Q: What does r2SCAN give for monoclinic CoRhTe4 [#14]?
A: The E_above_hull is 13 meV per atom, the cohesion energy is 3.51 eV per atom, the electronic DOS g(E_F) is 0.18 per eV per atom, the band-structure Sommerfeld coefficient γ_band is 2.64 mJ/(mol K²), the ρ is 8.24 g/cm3 and the energy of formation including the spin-orbit interaction is -0.296 eV per atom.

Task: estimate the PBEsol+DMFT result for orthorhombic Mo3CoPt2Ni2 [#47].
Answer: electronic heat capacity coefficient 27.208 mJ/(mol K²)